formula; space group; functional; volume of the conventional unit cell (Z = 1) [Å³]
triclinic La3AuS6; P-1; r²SCAN+rVV10; 255.8